First-principles data

CaNi3(CO3)4 (R32), at a temperature of 600 K by r2SCAN+U → cubic forces at classical thermal displacements percent of harmonic 18
Nb2C (Pnnm) by r²SCAN → density 7.823 g/cm³, mean distance to the nearest neighbour 2.170 Å, lattice constant a 4.936 Å, lattice constant b 5.529 Å, lattice constant c 3.077 Å, mean distance from the Nb site to its 3 nearest neighbours 2.199 Å [lab value: Nb2C (orthorhombic): density = 7.85 g/cm³ (theoretical (fully dense))]
Hf3Zr3MnSn2 (P-62m) by r²SCAN → volume 21.4 Å³ per atom
VSbS4 (C2/m) by r2SCAN+rVV10 → mean Bader charge (V) 1.59 e, mean Bader charge (Sb) 1.64 e, mean Bader charge (S) -0.81 e
Y3Pt2Si4 (C2/m) by r²SCAN → volume 19.7 Å³ per atom
Y4Cu3Zn (Pmmm) by r²SCAN → computed band gap 0.00 eV
Cu2MgGeTe4 (I-42m) by r2SCAN+rVV10 → mean electron effective mass 0.33 electron masses
hexagonal close-packed Al by r²SCAN → density 2.80 g/cm³, energy above competing phases 39 meV/atom, cohesive energy 3.55 eV/atom, states at Fermi level 0.39 per eV per atom [lab value: Al (Fm-3m): density = 2.7 g/cm³ (cast), cohesive energy = 78 kcal/mol (298 K)]
ordered Sr0.5Ca1.5Ag3Ga (R3m) by HSE06 → volume 22.7 Å³ per atom
α-GeTe (R3m), N_Te, at the chemical potential limit most favorable to the defect by r2SCAN+rVV10 with HSE06 band edges → formation energy with Fermi level at valence band top (charge 0) 2.38 eV, formation energy with Fermi level at valence band top (charge -1) 2.38 eV
La2CoRh2Ni (C2/m), +1.6% uniaxial strain along [010], other dimensions held by MACE-MPA-0 (machine-learned potential) → lowest optical phonon at the zone centre (negative if imaginary) 68.57 cm⁻¹
Ti8TaNb2 (C2/m) by r²SCAN → mean Bader basin volume (Ti) 14.1 Å³, mean Bader basin volume (Ta) 29.2 Å³, mean Bader basin volume (Nb) 25.5 Å³
RhBiSb (P2_1/c) by r²SCAN → unscreened plasma energy of free electrons 2.35 eV, least unscreened plasma energy over polarisations 2.19 eV, lowest plasmon 16.77 eV, sunlight absorbed by an opaque piece 44 %, daylight through a 10 nm film 16 %, width of hyperbolic range 0.00 eV
cubic BN(110)/Bi2O2Se(112) by r2SCAN+rVV10 → work of separation 0.386 J/m², shortest distance across 2.31 Å, interface dipole 0.732 eV
SrDy2O4 (Pnma), at a temperature of 300 K by r²SCAN → lattice thermal conductivity within one 100 nm grain (a) 2.1 W/(m K), lattice thermal conductivity within one 100 nm grain (b) 5.5 W/(m K), lattice thermal conductivity within one 100 nm grain (c) 2.1 W/(m K)
Na2SnIr2S6 (C2/m) by r2SCAN shifted to the HSE06 gap → refractive index at 589 nm (perpendicular to the ab plane) 2.51, refractive index at 589 nm (along b) 3.17, refractive index at 589 nm (along a) 3.19